Formula & Space group & System & Theory & Remark & Result \\
\hline
HgCd$_3$S$_4$ & P$\bar{4}$3m & S on the Cd site & HSE06 hybrid DFT & - & (3+/2+) triple donor level above the valence band 0.09 eV; (3+/2+) triple donor level below the conduction band 1.58 eV; (2+/+) double donor level above the valence band 0.10 eV; (2+/+) double donor level below the conduction band 1.57 eV; (+/0) donor level above the valence band 0.80 eV; (+/0) donor level below the conduction band 0.87 eV \\
Fe6GaSi & P4/mmm & - & r2SCAN meta-GGA & - & unscreened Drude plasma frequency ħω_p 5.79 eV; smallest principal Drude plasma energy ħω_p 5.47 eV; solar absorptance of an opaque sample 39 %; luminous transmittance of a 10 nm thick film 25 %; interband ε$_2$ averaged over 800–2500 nm 23 \\
CrGa$_2$Sb$_2$ & Ibam & - & HSE06 hybrid DFT & - & calculated band-gap energy 0.00 eV \\
TiVMo$_2$O$_6$ & R3 & (0001) in-plane biaxial strain of +1.2% & PET-OMat-S (machine-learned potential) & - & strain energy per atom 2.502 meV/atom; mean in-plane stress σ$_∥$ (positive = tensile) 2.801 GPa \\
SrRu$_4$Ge$_6$ & I$\bar{4}$2m & - & r2SCAN meta-GGA & - & calculated band-gap energy 0.00 eV \\
YMoB$_4$ & Pbam & - & r2SCAN meta-GGA & - & avg. on-site spring constant k of Y 201 N/m; avg. on-site spring constant k of Mo 395 N/m; avg. on-site spring constant k of B 248 N/m \\
MnCoFe$_2$Al$_8$ & P4/mmm & (1,1) superlattice & BEEF-vdW & - & magnetic moment 0.13 μ_B/atom \\
Nb$_2$CdCl$_6$ & C2/m & - & PBEsol+DMFT & - & max. long-lived d moment (PM state) 0.299 μ_B; maximum instantaneous local moment of a d shell 1.607 μ_B; mass enhancement m*/m 1.411 \\
MoCoAl$_2$ & P4/mmm & - & PBEsol+DMFT & not the ground state & max. long-lived d moment (PM state) 0.454 μ_B; maximum instantaneous local moment of a d shell 1.695 μ_B; mass enhancement m*/m 1.557 \\
strontianite (SrCO3) & Pnma & Cl on O's site, site 4c at 0.1 0.25 0.59 & r2SCAN with HSE06 band edges & - & (+/0) donor level above the valence band 3.26 eV; (+/0) donor level below the conduction band 3.18 eV; (0/-) acceptor level above the valence band 3.49 eV; (0/-) acceptor level below the conduction band 2.96 eV \\
ZnO & - & interstitial Ge (Ge$_{i}$) diffusion, q=+2 & HSE06 hybrid DFT & In r2SCAN a form with the displaced host atom further from the guest, or the host further rearranged, lies up to 0.3 eV below the lowest compact form; this method missed its lab check & barrier height for (0 0 1) in-plane migration 0.73 eV \\
Mg2Pd3Zn3 & Pmmm & - & r2SCAN meta-GGA & - & B$_0$ 111 GPa \\
ScAgZn$_6$ & P$\bar{6}$m2 & - & r2SCAN meta-GGA & elastically unstable & stiffness coefficient c$_{11}$ 46.4 GPa; stiffness coefficient c$_{12}$ 145 GPa; stiffness coefficient c$_{13}$ 59.2 GPa; stiffness coefficient c$_{33}$ 178 GPa; stiffness coefficient c$_{44}$ 45.0 GPa \\
KTlHgF$_6$ & P312 & - & r2SCAN meta-GGA & - & m$_h$* (ab plane) 12 m_0; m$_h$* (∥ c) 31 m_0 \\
Sc$_3$Zr$_3$PdTe$_2$ & P$\bar{6}$2m & - & r2SCAN meta-GGA & - & electric field gradient V$_{zz}$ at Te -8.17 ×10²¹ V/m²; quadrupole asymmetry parameter for tellurium 0.00 \\
ScRhGe & P$\bar{6}$2m & - & r2SCAN meta-GGA & - & average QTAIM atomic volume of Sc 10.7 Å³; average QTAIM atomic volume of Rh 19.8 Å³; average QTAIM atomic volume of Ge 18.7 Å³ \\
Cd2OTe & I-42d & - & r2SCAN meta-GGA & - & bulk modulus (K) 66.3 GPa \\
MnCo$_3$ & I4/mmm & - & r2SCAN meta-GGA & - & shear elastic modulus 104 GPa; Young's modulus E 262 GPa \\
Ba$_3$InGa$_4$ & C2/m & - & r2SCAN meta-GGA & - & average volume per atom 31.3 Å3/atom \\
L12 TiCo3 & Pm-3m & - & r2SCAN meta-GGA & - & largest atom-resolved magnetic moment 1.33 μ_B; saturation magnetization 0.71 T; absolute DOS spin polarization at E$_F$ 93 % \\
VFe$_6$Pd$_{12}$ & R$\bar{3}$ & - & r2SCAN meta-GGA & - & saturation magnetization 0.89 T; degree of spin polarisation at the Fermi energy -52 % \\
BaCaZnP2 & Cmc21 & - & HSE06 with spin–orbit coupling & - & intrinsic Seebeck coefficient at 600 K -268 μV/K; intrinsic Seebeck coefficient at 900 K -184 μV/K \\
Cu$_{12}$As$_4$S$_{13}$ & I$\bar{4}$3m & - & r2SCAN meta-GGA & - & electric field gradient V$_{zz}$ at As -17.1 ×10²¹ V/m²; quadrupole asymmetry parameter for arsenic 0.00; absolute value of eQV_zz/h at the arsenic nucleus 129 MHz; highest pure quadrupole resonance frequency of arsenic 64.5 MHz \\
B$_3$N$_3$H$_2$ & P2$_1$/m & - & r2SCAN+rVV10 & - & density ρ 1.84 g/cm³; E$_{coh}$ 5.73 eV/atom \\
BiAlSe$_2$ & R$\bar{3}$m & - & r2SCAN+rVV10 & - & DOS at E$_F$ 0.12 per eV per atom \\
Mg$_3$Rh$_2$Cd$_3$ & P$\bar{6}$2m & - & r2SCAN meta-GGA & - & volume-normalised absorption cross-section of a small spherical particle in water over 400–700 nm 17 μm²/μm³; volume-normalised absorption cross-section of a small spherical particle in water over 700–1350 nm 4.8 μm²/μm³ \\
AgAlTeS & Cc & - & HSE06 hybrid DFT & - & calculated smallest direct gap 2.43 eV; calculated energy gap including spin-orbit interaction 2.37 eV; calculated minimum direct band gap with spin-orbit coupling 2.37 eV \\
W$_3$MoSe$_6$S$_2$ & P3m1 & - & r2SCAN and r2SCAN+rVV10 & signs depend on the cell's orientation & linear electrooptic coefficient r22 (electronic only) 0.25 pm/V; linear electrooptic coefficient r33 (electronic only) 0.12 pm/V; linear electrooptic coefficient r51 (electronic only) 0.01 pm/V; linear electrooptic coefficient r13 (electronic only) 0.00 pm/V \\
C$_4$O$_2$S$_4$ & P2$_1$/c & under 1 GPa pressure & r2SCAN+D3(BJ) & - & hole effective mass (harmonic mean over directions) 2.713 m_0 \\
NaGdHgF$_6$ & P3 & - & r2SCAN meta-GGA & - & average volume per atom 12.7 Å3/atom \\
Hf$_3$Te$_2$(001) (I4/mmm) with a platinum silicide (100) (Pnma) overlayer & - & - & r2SCAN+rVV10 & - & work of separation W$_{sep}$ 0.54 J m-2; shortest interfacial contact distance 2.99 angstrom; contact potential V$_c$ 0.97 eV \\
strontium hafnate (001) (Pnma) with an yttrium hexaboride (110) (Pm$\bar{3}$m) overlayer & - & - & r2SCAN+rVV10 & this method failed a lab check: work of separation & work of separation W$_{sep}$ 2.10 J m-2 \\